Computed values

compound, symmetry, system, theory, thermopower at 900 K for a doping level of 1e+18 cm⁻³ [μV/K], thermopower at 900 K for a doping level of 1e+19 cm⁻³ [μV/K], thermopower at 900 K for a doping level of 1e+20 cm⁻³ [μV/K], thermopower at 900 K for a doping level of 1e+21 cm⁻³ [μV/K]
AgS3Ta, "Cmcm, no. 63", CB electrons, HSE06 + spin-orbit coupling, 2, -241, -181, -76